cubic barium titanium oxide (Pm-3m, No. 221) by hybrid DFT (HSE06) → ε_inf 5.44, optical refractive index 2.33, birefringence 0.000, electronic zero-frequency reflectivity R(0) 0.160, electronic polarizability 9.08 Å³ per formula unit; vs measured: refractive index 2.42 (cubic, mean index); BaTiO3 (P4mm): electronic permittivity 5.4, size of the birefringence 0.097 (single crystal, at 450 nm)
Cd5GeCl12 (C2/m) by hybrid DFT (HSE06) → calculated band gap in the presence of spin-orbit coupling 3.97 eV
AlICl6 (P21) by r2SCAN with spin–orbit coupling → valence-band spin-splitting energy 4 meV, valence-band spin-splitting constant 0.06 eV Å, conduction band spin-splitting energy 35 meV
Sr5Ge3 (I4/mcm, No. 140) by r2SCAN with spin–orbit coupling (remark: The undoped crystal's own electrons and holes change the coefficient by 10 μV/K or more up to 10²¹ per cm³ at 300 K, up to 10²¹ at 600 K and up to 10²¹ at 900 K, and the second set's often at heavier doping and lower temperature too. Those values, of which some even have their sign reversed, hang on the overlap, and on giving electrons and holes the same relaxation time. r2SCAN can close a real gap. HSE06 gives these bands no gap) → thermoelectric power of the undoped crystal parallel to the a axis at 300 K 21 μV K⁻¹, thermoelectric power of the undoped crystal parallel to the a axis at 600 K 12 μV K⁻¹, thermoelectric power of the undoped crystal parallel to the a axis at 900 K -6 μV K⁻¹, Seebeck coefficient Sc of the undoped material at 300 K -21 μV K⁻¹, Seebeck coefficient Sc of the undoped material at 600 K -33 μV K⁻¹, Seebeck coefficient Sc of the undoped material at 900 K -34 μV K⁻¹